Simulation summary

We ran PBEsol on gallium sesquisulfide (space group C2) and found that its mass density is 3.76 g/cc. As measured, Ga2S3 (hexagonal) has a density of 3.7 g/cm³.
We ran r2SCAN+U on Lu2CeLaO6 (space group Pmc21) and found that its mass density is 8.28 g/cc and its E_compound − E_competing phases is 6 meV atom⁻¹.
When Be2CaAs2 (space group P-3m1) is calculated with r²SCAN, the mass density is 3.92 g/cc, the E_compound − E_competing phases is -112 meV atom⁻¹ and the E_coh is 3.84 eV per atom.
We ran r2SCAN+rVV10 on KTlC2O6 (space group R-3) and found that its mass density is 4.44 g/cc and its E_coh is 5.07 eV per atom.
We ran r²SCAN on CrPdO4 (space group Pmn21) and found that its mass density is 4.89 g/cc and its E_coh is 4.41 eV per atom.
We ran r2SCAN+rVV10 on IrSBr (space group Pmmn) and found that its mass density is 7.67 g/cc, its E_compound − E_competing phases is 25 meV atom⁻¹ and its E_coh is 4.49 eV per atom.
We ran r²SCAN on WAl2O6 (space group P-31m) and found that its mass density is 6.62 g/cc, its E_compound − E_competing phases is 34 meV atom⁻¹ and its E_coh is 6.41 eV per atom.
When Zn2Cd4Pm (space group I4/mmm) is calculated with r²SCAN, the mass density is 8.27 g/cc, the E_compound − E_competing phases is 127 meV atom⁻¹ and the D(E_F) is 0.42 per eV per atom.